Calculated properties

monoclinic CuAgAl$_2$Br$_8$ (C2, #5) / r2SCAN / volume of the unit cell: 758.6 Å³ / number of atoms in the cell: 24
Mg2SiO4 (I-42d) / r2SCAN / volume of the unit cell: 309.7 Å³ / number of atoms in the cell: 28
perovskite scandium chromite / r²SCANh / volume of the unit cell: 197.8 Å³ / number of formula units Z: 4 / volume per atom: 9.890 Å³
wurtzite gallium nitride / PBEsol / volume of the conventional unit cell: 45.48 Å³ / number of atoms in the cell: 4 / volume per atom: 11.37 Å³
monoclinic Ba$_2$PtGaN (P2$_1$/m, #11) / r²SCAN+rVV10 / unit-cell volume: 234.7 Å³ / number of formula units Z: 2
monoclinic Ba$_2$(O$_2$)F$_2$ (C2/m, #12) / r2SCAN / volume of the conventional unit cell (12 atoms): 216.2 Å³
B2 PdCu / PBEsol / cell volume: 25.97 Å³ / number of formula units Z: 1 / volume per atom: 12.99 Å³
monoclinic Li$_{13}$Cr$_5$O$_{18}$ (Cm, #8) / r²SCAN+U+rVV10 / unit cell volume: 742.3 Å³ / number of atoms in the cell: 72
orthorhombic Be$_2$GeO$_4$ (Pmn2$_1$, #31) / r2SCAN / volume of the conventional unit cell (Z = 2): 130.2 Å³
trigonal CaSnSeO$_6$ (P312, #149) / PBEsol / unit cell volume: 113.4 Å³ / number of atoms in the cell: 9 / volume per atom: 12.60 Å³
Cu6BSn2 (Fm-3m) / HSE12 / volume of the unit cell: 504.4 Å³ / number of atoms in the cell: 36 / volume per atom: 14.01 Å³
A15 trimolybdenum silicide (Pm$\bar{3}$n, #223) / MACE-MPA-0 (machine-learned potential) / unit cell volume: 119.5 Å³ / number of atoms in the cell: 8
orthorhombic CaBaZr$_2$O$_6$ (Amm2, #38) / PBEsol / conventional cell volume: 281.3 Å³ / number of atoms in the cell: 20
triclinic Cs$_2$TeBrClF$_4$ (P$\bar{1}$, #2) / r2SCAN / conventional cell volume: 506.7 Å³ / number of formula units Z: 2 / volume per atom: 28.15 Å³
cubic BaPt (Pm$\bar{3}$m, #221) / PBE / unit-cell volume: 57.00 Å³ / number of formula units Z: 1
orthorhombic Ti$_3$ZnN (Cmcm, #63) / r²SCAN+rVV10 / unit cell volume (Z = 4): 268.0 Å³ / volume per atom: 13.40 Å³
rhombohedral InAl$_3$BAs$_5$ (R3m, #160) / r2SCAN / cell volume (hexagonal axes, 30 atoms): 665.6 Å³ / volume per atom: 22.19 Å³
monoclinic Zn$_5$Te$_3$Se$_2$ (P2$_1$, #4) / r²SCAN+rVV10 / volume of the conventional unit cell (20 atoms): 514.8 Å³
cubic tin disulfide (SnS$_2$) (Fd$\bar{3}$m, #227) / r2SCAN / volume of the unit cell (Z = 16): 1138 Å³
monoclinic In$_4$As$_3$Sb (Cm, #8) / r²SCAN+D4 / volume of the conventional unit cell: 953.7 Å³ / number of atoms in the cell: 32
tetragonal Y$_4$AgCd (P4/mmm, #123) / PBEsol / cell volume V: 159.9 Å³ / number of formula units Z: 1 / volume per atom: 26.66 Å³
trigonal HfSeTe (P3m1, #156) / r²SCAN+D3(BJ) / unit cell volume (9 atoms): 251.6 Å³
orthorhombic CsRbTlCl$_5$ (Imm2, #44) / PET-MAD-S 1.6 (machine-learned potential) / cell volume V (16 atoms): 565.2 Å³
hexagonal Ca$_2$Pd$_4$Zn$_3$Al$_3$ (P6/mmm, #191) / r²SCAN+rVV10 / unit cell volume (12 atoms): 208.7 Å³